compound & symmetry & functional & result \\
\hline
BiSb & Fm-3m, #225 & PBE+D3 & cell volume V (8 atoms) 255.4 Å³; volume per atom 31.93 Å³ \\
Al3PAs2 & Cm & PBE & cell volume V 542.4 Å³; number of atoms in the cell 24 \\
Mg4Ag3Sn & R-3m & r2SCAN & cell volume V (hexagonal axes, 24 atoms) 463.9 Å³ \\
PbAl2SnO6 & Fm-3m, #225 & PBEsol & cell volume V (Z = 4) 417.1 Å³ \\
CsY(CN2)2 & R-3m, #166 & r2SCAN+rVV10 & cell volume V (hexagonal axes) 413.8 Å³; number of atoms in the cell 24 \\
wurtzite GaSb & - & PET-OMat-S (machine-learned potential) & cell volume V (4 atoms) 120.2 Å³ \\
SmAs2O4Br & P4/mmm, #123 & HSE06 & cell volume V (8 atoms) 118.3 Å³; volume per atom 14.78 Å³ \\
ScPtZn & Cmcm, #63 & HSE03 & cell volume V 207.6 Å³; number of atoms in the cell 12 \\
CaNiRhP2 & I-4m2, #119 & r2SCAN & cell volume V 149.1 Å³; number of formula units Z 2 \\
W3AlC2 & P63/mmc, #194 & PET-OMat-S (machine-learned potential) & cell volume V (Z = 2) 150.1 Å³ \\
La2Ni4AsPN2 & Amm2 & MACE-MPA-0 (machine-learned potential) & cell volume V 282.0 Å³; number of atoms in the cell 20; volume per atom 14.10 Å³ \\
ThRh2Si2 & I4/mmm, #139 & r2SCAN & cell volume V (Z = 2) 170.5 Å³ \\
NiCu5Au4 & P4/mmm, #123 & r2SCAN & cell volume V 137.9 Å³; number of formula units Z 1 \\
Sr3In2SnGe & Imm2, #44 & PBEsol & cell volume V (14 atoms) 439.0 Å³; volume per atom 31.36 Å³ \\
Li2SiTe3 & Cmc21, #36 & r2SCAN+rVV10 & cell volume V 704.6 Å³; number of formula units Z 4 \\
BaSc4Al5 & P4/mmm & r2SCAN & cell volume V (10 atoms) 217.1 Å³; volume per atom 21.71 Å³ \\
FeGaGe & Fddd & r2SCAN & cell volume V (48 atoms) 688.8 Å³; volume per atom 14.35 Å³ \\
ilmenite-type NiTiO3 & - & BEEF-vdW & cell volume V (hexagonal axes, 30 atoms) 311.7 Å³; volume per atom 10.39 Å³ \\
Li2CdSiSe4 & Pmn21, #31 & MACE-MPA-0+D3(BJ) (machine-learned potential) & cell volume V (16 atoms) 372.4 Å³ \\
Nb2Si & I4/mcm & PBE & cell volume V 197.0 Å³; number of atoms in the cell 12; volume per atom 16.42 Å³ \\
tetragonal SrHfO3 & - & HSE06 & cell volume V 273.6 Å³; number of atoms in the cell 20 \\
MgZnSc6Ti8N16 & P222 & r2SCAN & cell volume V 325.4 Å³; number of formula units Z 1; volume per atom 10.17 Å³ \\
Al11O15N & P1 & r2SCAN & cell volume V 247.9 Å³; number of formula units Z 1 \\
FePd2PtNi4 & P4mm, #99 & MACE-MPA-0 (machine-learned potential) & cell volume V 103.3 Å³; number of atoms in the cell 8 \\
LaCu & P63/mmc, #194 & HSE06 & cell volume V (Z = 4) 215.7 Å³ \\
Pd(IO3)2 & Pbca & optB86b-vdW & cell volume V (36 atoms) 521.6 Å³ \\
BaAuSb & P63/mmc & HSE06 & cell volume V 187.0 Å³; number of formula units Z 2; volume per atom 31.17 Å³ \\
La3Pt3Ga & C2/m, #12 & r2SCAN & cell volume V (28 atoms) 674.8 Å³ \\
CsRb2RhO4 & I-4m2, #119 & HSE06 & cell volume V 338.5 Å³; number of formula units Z 2 \\
Mn4Be3S6Se & R3m, #160 & PET-OMat-S (machine-learned potential) & cell volume V (hexagonal axes) 801.0 Å³; number of atoms in the cell 42 \\
MgZnHf2O6 & R3, #146 & SevenNet-l3i5 (machine-learned potential) & cell volume V (hexagonal axes, 30 atoms) 355.1 Å³ \\
orthorhombic K3SbS4 & - & r2SCAN & cell volume V 942.4 Å³; number of atoms in the cell 32 \\